DFT results

When orthorhombic Y2IrP in Amm2 is calculated with r2SCAN meta-GGA, the volume of the conventional unit cell (8 atoms) is 168.3 Å³ and the volume per atom is 21.04 Å³.

When triclinic ScAl5As5Se in P1 is calculated with DFT (PBEsol), the volume of the conventional unit cell is 223.0 Å³ and the number of atoms in the cell is 12.

When rhombohedral CsZr4N5 in R3m is calculated with r2SCAN+rVV10, the volume of the conventional unit cell (hexagonal axes, 30 atoms) is 421.2 Å³ and the volume per atom is 14.04 Å³.

We ran r2SCAN+D3 on 2H-AlN and found that its volume of the conventional unit cell (4 atoms) is 41.24 Å³.

We ran r2SCAN meta-GGA on cubic Ir3Ga in Fm-3m and found that its volume of the conventional unit cell is 234.0 Å³ and its number of atoms in the cell is 16.

We ran MACE-MPA-0 (machine-learned potential) on tetragonal ordered Fe3Sn0.5Si0.5 in P4/mmm and found that its volume of the conventional unit cell is 99.47 Å³, its number of atoms in the cell is 8 and its volume per atom is 12.43 Å³.

We ran rVV10 on triclinic ordered Hf0.5Ti0.5SSe in P1 and found that its volume of the conventional unit cell is 136.4 Å³ and its number of atoms in the cell is 6.

We ran optB88-vdW on trigonal ZrGeCl6 in P-31m and found that its volume of the conventional unit cell (8 atoms) is 224.4 Å³.

We ran r2SCAN meta-GGA on hcp Hf in P6_3/mmc and found that its volume of the conventional unit cell (2 atoms) is 44.46 Å³ and its volume per atom is 22.23 Å³.

We ran r2SCAN meta-GGA on hexagonal-diamond Ge and found that its volume of the conventional unit cell is 91.53 Å³ and its number of atoms in the cell is 4.

We ran r2SCAN meta-GGA on W2MoGaSi5 in C2 and found that its volume of the conventional unit cell is 245.0 Å³ and its number of formula units Z is 2.

When Mg2Zn4Se4STe in Cm is calculated with MACE-MPA-0 (machine-learned potential), the volume of the conventional unit cell (24 atoms) is 606.5 Å³.

When cubic antiperovskite La3AlN is calculated with DFT (PBEsol), the volume of the conventional unit cell is 126.9 Å³ and the number of formula units Z is 1.

We ran DFT (PBEsol) on monoclinic SnSi4Ge in Cm and found that its volume of the conventional unit cell is 270.5 Å³ and its number of formula units Z is 2.

When monoclinic AgBiO2 in P2_1/m is calculated with r2SCAN meta-GGA, the volume of the conventional unit cell (Z = 2) is 143.2 Å³.

When 2H-ScCuO2 in P63/mmc is calculated with optB88-vdW, the volume of the conventional unit cell (8 atoms) is 103.3 Å³.